{"formula": "AgMnSnTe3", "sg": "P2_1/m, no. 11", "xc": "r2SCAN+rVV10", "magnitude of the Mn spin magnetic moment with spin-orbit coupling [μB]": 4.14, "net spin moment μS from a spin-orbit calculation [μB per formula unit]": 4.05}
{"formula": "HfMnRu2", "sg": "Fm-3m, no. 225", "xc": "DFT (r2SCAN)", "magnitude of the Mn spin magnetic moment with spin-orbit coupling [μB]": 3.75, "magnitude of the Ru spin magnetic moment with spin-orbit coupling [μB]": 0.25}
{"formula": "La6MnBi2", "sg": "P-62m, no. 189", "xc": "r2SCAN+rVV10", "magnitude of the La spin magnetic moment with spin-orbit coupling [μB]": 0.38, "magnitude of the Mn spin magnetic moment with spin-orbit coupling [μB]": 4.10, "net spin moment μS from a spin-orbit calculation [μB per formula unit]": 1.36}
{"formula": "Ba2ScNpO6", "sg": "Fm-3m", "xc": "DFT (r2SCAN)", "magnitude of the Np spin magnetic moment with spin-orbit coupling [μB]": 1.67}
{"formula": "CrWO4", "sg": "Cmmm", "xc": "r2SCAN+U", "magnitude of the Cr spin magnetic moment with spin-orbit coupling [μB]": 2.47, "magnitude of the W spin magnetic moment with spin-orbit coupling [μB]": 0.48, "net spin moment μS from a spin-orbit calculation [μB per formula unit]": 3.98}
{"formula": "CuMg2TeO6", "sg": "P1", "xc": "DFT (r2SCAN)", "magnitude of the Cu spin magnetic moment with spin-orbit coupling [μB]": 0.69}
{"formula": "Am2VO4", "sg": "I4/mmm", "xc": "r2SCAN+U", "magnitude of the Am spin magnetic moment with spin-orbit coupling [μB]": 5.45, "magnitude of the V spin magnetic moment with spin-orbit coupling [μB]": 1.43}
{"formula": "Gd3BiRh4O14", "sg": "R-3m, no. 166", "xc": "DFT (r2SCAN)", "magnitude of the Gd spin magnetic moment with spin-orbit coupling [μB]": 6.80, "net spin moment μS from a spin-orbit calculation [μB per formula unit]": 23.11}
{"formula": "Ni2IrPt", "sg": "R-3m, no. 166", "xc": "DFT (r2SCAN)", "magnitude of the Ni spin magnetic moment with spin-orbit coupling [μB]": 0.83, "magnitude of the Pt spin magnetic moment with spin-orbit coupling [μB]": 0.18}
{"formula": "MnAu8Ga2", "sg": "C2/m", "xc": "DFT (r2SCAN)", "magnitude of the Mn spin magnetic moment with spin-orbit coupling [μB]": 4.31}
{"formula": "Na3ThTi2Te6", "sg": "C2/m, no. 12", "xc": "r2SCAN+rVV10", "magnitude of the Ti spin magnetic moment with spin-orbit coupling [μB]": 1.25, "net spin moment μS from a spin-orbit calculation [μB per formula unit]": 3.00}
{"formula": "InHfF6", "sg": "Fm-3m, no. 225", "xc": "DFT (r2SCAN)", "magnitude of the In spin magnetic moment with spin-orbit coupling [μB]": 0.24}